Computed values

r²SCAN run on Cu4La3Pd4 [#71], uniaxial strain ∥ [100]: +1.5% finished: electronic DOS in a window of about ±0.4 eV centered on the Fermi energy = 0.424 states/eV per atom, strain energy per atom = 1.218 meV atom⁻¹, σ (uniaxial, tension positive) = 1.318 GPa
GGA-PBEsol run on B2 RuV finished: electronic DOS in a window of about ±0.4 eV centered on the Fermi energy = 1.621 states/eV per atom, Voigt–Reuss–Hill shear modulus = 90.03 GPa, E_Hill = 243.7 GPa, elastic stiffness constant C11 = 366.8 GPa, elastic stiffness constant C12 = 231.7 GPa, elastic stiffness constant C44 = 109.1 GPa
vdW-DF3-opt2 run on AgLa2Rh4Sb3 [#115], neutral vacancy on the La sublattice (VLa), simulation box of 30 atoms finished: electronic DOS in a window of about ±0.4 eV centered on the Fermi energy = 0.659 states/eV per atom
MS1 run on CaIr2SiGe [I4mm], neutral Si-on-Ge antisite, 25-atom cell finished: electronic DOS in a window of about ±0.4 eV centered on the Fermi energy = 0.289 states/eV per atom